First-principles data

| formula | space group | theory | remark | energy above hull [meV/atom] | states at Fermi level [per eV per atom] | unenhanced Sommerfeld coefficient [mJ/(mol K²)] | density [g/cm³] | formation energy with spin-orbit coupling [eV/atom] |
|---|---|---|---|---|---|---|---|---|
| ErTl3 | Pm-3m | r2SCAN | 4f levels left out | 0.0 | 0.47 | 4.40 | 12.46 | -0.287 |